Simulation summary

Crystal & Symmetry & Case & observed & Method & Remark & Result \\
\hline
SrYGa3O7 & Cmm2 & - & - & r2SCAN meta-GGA & - & Bader volume averaged over Sr sites 17.4 Å^3; Bader volume averaged over Y sites 13.2 Å^3; Bader volume averaged over Ga sites 8.8 Å^3; Bader volume averaged over O sites 15.4 Å^3 \\
monoclinic BaCuSi₂P₃ & P2₁/m, No. 11 & T = 600 K & - & r2SCAN meta-GGA & - & lattice thermal conductivity 0.88 W/mK; lattice contribution to thermal conductivity in the isotopically pure limit 0.88 W/mK; polycrystalline lattice thermal conductivity (100 nm grain size) 0.77 W/mK; thermal diffusivity due to phonons 0.48 mm²/s; constant-volume heat capacity 1.83 MJ/(m³ K); anharmonic phonon linewidth as a percentage of phonon frequency (weighted by heat capacity) 4.0 \\
SrLaAgS3 & Cmcm & - & - & r2SCAN+rVV10 & has imaginary modes & wavenumber of the most imaginary phonon mode -33 cm^-1; high-frequency edge of the phonon DOS 289 cm^-1; highest zone-center longitudinal optical phonon frequency 289 cm^-1 \\
monoclinic Zr₂Ti₃Co₄ & P2₁/c, No. 14 & - & - & r2SCAN meta-GGA & - & average Bader charge of Zr 1.42 e; average Bader charge of Ti 1.14 e; average Bader charge of Co -1.57 e \\
orthorhombic Ca₂GeO₄ & Fddd, No. 70 & - & Ca2GeO4 (γ, olivine type, Pnma): density 3.53 g/cm³ & r2SCAN meta-GGA & - & density 3.691 g cm⁻³; average nearest-neighbour interatomic distance 1.917 angstrom; unit-cell parameter a 6.308 angstrom; unit-cell parameter b 10.11 angstrom; unit-cell parameter c 12.24 angstrom; average nearest-neighbor distance at the 6-coordinate Ca site 2.389 angstrom \\
triclinic Fe₂Ti₃Sb(PO₄)₆ & P1, No. 1 & - & - & r2SCAN+U shifted to the HSE06 gap & - & calculated blueshift of the absorption onset from the bandgap 0.11 eV; absorption threshold for vertical transitions at α = 10 μm⁻¹ 2.24 eV; direct absorption coefficient at 589 nm 0.00 per μm; η_max of an ideal 0.5 μm thick solar cell (direct transitions only) 11.3 % \\
double perovskite BaNdMn₂O₆ & - & - & - & HSE06 hybrid DFT & 4f levels left out & calculated spin-resolved band gap (one channel) 3.87 eV \\
tetragonal Hf₅Fe₄Pd & P4/mmm, No. 123 & - & - & r2SCAN meta-GGA & - & bulk elastic modulus 153 GPa \\
CsCl-type RuSi & Pm3̄m, No. 221 & Sb_{Si} center, 1 of 16 replaced & - & DFT (PBEsol) & doubtful: the average over energy may be far from the value at the Fermi level itself, and can even change the other way & density of states within about 0.4 eV of the Fermi energy 0.246 states/eV per atom \\
orthorhombic RhCuAs & Pnma, No. 62 & - & - & HSE06 hybrid DFT & - & atomic volume 14.7 Å3/atom \\
tetragonal ScNbRu₂ & P4/mmm, No. 123 & - & - & r2SCAN meta-GGA & - & unscreened Drude plasma frequency ħω_p 4.84 eV; minimum Drude plasma frequency over polarization directions 4.68 eV; lowest plasmon frequency 11.26 eV; absorptance averaged over the solar spectrum in the opaque limit 43 %; fraction of daylight transmitted by a 10-nm-thick film 12 %; width of the hyperbolic region 0.00 eV \\
CsCl-type HfCo & - & neutral Vac_{Co} center, Co-rich growth conditions & - & r2SCAN meta-GGA & - & E_f 1.95 eV \\
monoclinic KSi₂P₃ & C2/c, No. 15 & Cr_{Si} center, 8f (0.22, 0.44, 0.63) & - & r2SCAN with HSE06 band edges & further charges may be stable & spectral width of the emission at T = 300 K (e⁻ capture, initial q = +1) 0.28 eV \\
Tl2MnHf2Se6 & C2/m & at 300 K & - & r2SCAN+rVV10 & - & third-order force as a percentage of the second-order force for classical thermal displacements 21; percentage of the inverse lifetime of heat-carrying phonons due to four-phonon collisions 14; tunnelling contribution as a percentage of thermal conductivity 18 \\
MoPt2-type VPt₂ & Immm, No. 71 & - & - & PET-MAD-S 1.6 (machine-learned potential) & - & lowest Γ-point phonon frequency excluding acoustic modes (imaginary reported as negative) 98.41 cm^-1 \\
YO2 & P-1 & - & - & HSE06 hybrid DFT & - & maximum absolute site-projected moment within O spheres 0.31 Bohr magnetons \\
tetragonal WFe₁₄Al & P4/mmm, No. 123 & - & - & r2SCAN meta-GGA & - & density of states at the Fermi level 0.51 per eV per atom \\
LaY2PuO8 & Cmmm & - & - & r2SCAN shifted to the HSE06 gap & - & n(0) 2.16; high-frequency dielectric constant 4.68; real part of the complex refractive index at 589 nm 2.34; static electronic birefringence 0.156; birefringence at 589 nm 0.328; absorption threshold for vertical transitions at α = 1 μm⁻¹ 2.17 eV \\
LaRu2SbN & Cmcm & - & - & r2SCAN meta-GGA & metallic, and in good metals electrons carry most of the heat & bulk-to-shear modulus ratio 2.61; speed of sound (longitudinal) 5.06 km s⁻¹; transverse wave speed c_T 2.55 km s⁻¹; mean sound velocity v_m 2.86 km s⁻¹; Debye temperature 324 K; κ_ph,min 0.82 W/mK \\
orthorhombic Rb₂SICl₃Br₂ & Fmm2, No. 42 & - & - & r2SCAN meta-GGA & - & density 3.470 g cm⁻³; average nearest-neighbour interatomic distance 2.718 angstrom; unit-cell parameter a 10.44 angstrom; unit-cell parameter b 10.57 angstrom; unit-cell parameter c 10.34 angstrom; average nearest-neighbor distance at the 12-coordinate Rb site 3.700 angstrom \\
monoclinic W₂NiPt₈ & C2/m, No. 12 & - & - & r2SCAN meta-GGA & - & Drude plasma energy ħΩ_p 3.49 eV; rms band velocity at the Fermi level 2.85 ×10⁵ m/s; ρλ 12.7 ×10⁻¹⁶ Ω m²; minimum plasma frequency 2.89 eV; maximum Drude plasma frequency 3.93 eV; ρ × λ (best axis) 10.2 ×10⁻¹⁶ Ω m² \\
cubic TiAl₃ & - & (001) in-plane biaxial strain of +1%, no out-of-plane cell relaxation & - & PET-MAD-S 1.6 (machine-learned potential) & - & lowest Γ-point phonon frequency excluding acoustic modes (imaginary reported as negative) 272.9 cm^-1 \\
tetragonal SrBiS₂F & P4/nmm, No. 129 & - & - & r2SCAN+rVV10 with HSE06 band edges & By its imaginary polar vibration the perfect crystal would distort at 0 K, and these numbers are for the undistorted form & p-type pinning level above the valence band edge 0.20 eV; n-type pinning energy below the conduction band minimum -0.56 eV \\
BaCa2PbI8 & P2/m & - & - & r2SCAN+rVV10 & - & average Bader charge of Ba 1.51 e; average Bader charge of Ca 1.54 e; average Bader charge of Pb 1.05 e; average Bader charge of I -0.70 e \\
orthorhombic SrMg₂Se₃ & Immm, No. 71 & - & - & DFT (PBEsol) & - & lowest Γ-point phonon frequency excluding acoustic modes (imaginary reported as negative) 27.15 cm^-1; average high-frequency dielectric constant 6.447; zero-frequency electronic refractive index (directional average) 2.539 \\
β-Nb₂C & - & - & - & PET-OMAD-S (machine-learned potential) & - & lowest Γ-point phonon frequency excluding acoustic modes (imaginary reported as negative) 105.4 cm^-1 \\
2D heterostructure Mo₀.₂₅W₀.₇₅Te₂/MoSTe & - & - & - & r2SCAN+rVV10 with HSE06 band edges & this method failed a lab check: barrier for holes & VBM of MoSTe relative to Mo₀.₂₅W₀.₇₅Te₂ 0.0527 eV \\
tetragonal Mn₂TiSi & P4/mmm, No. 123 & - & - & r2SCAN meta-GGA & - & average Bader charge of Mn -0.21 e; average Bader charge of Ti 1.20 e; average Bader charge of Si -0.79 e \\
tetragonal Ga₂Se₃ & I4₁md, No. 109 & - & Ga2Se3 (phase not stated): cohesive energy 3.37 eV per atom (heats of formation) & r2SCAN+rVV10 & - & energy above hull (E_hull) 27 meV/atom; atomization energy per atom 3.50 eV atom⁻¹; density 4.56 g cm⁻³ \\
trigonal FrAl(SO₄)₂ & P3̄, No. 147 & - & - & r2SCAN meta-GGA & - & Bader volume averaged over Fr sites 40.8 Å^3; Bader volume averaged over Al sites 3.2 Å^3; Bader volume averaged over S sites 3.4 Å^3; Bader volume averaged over O sites 15.4 Å^3 \\
monoclinic BaLa₈Ir₄ & C2/m, No. 12 & - & - & r2SCAN meta-GGA & metallic, and in good metals electrons carry most of the heat & bulk-to-shear modulus ratio 3.08; speed of sound (longitudinal) 2.54 km s⁻¹; transverse wave speed c_T 1.21 km s⁻¹; mean sound velocity v_m 1.36 km s⁻¹; Debye temperature 122 K; κ_ph,min 0.25 W/mK \\
trigonal ordered Hg₀.₃₇₅Zn₀.₆₂₅S₀.₇₅Se₀.₂₅ & P3m1, No. 156 & - & - & M08-HX & - & calculated bandgap 3.13 eV \\